## Li2SnN2 (P-3m1)
DFT-HSE06 results
magnetic moment per atom: 0.0 μB per atom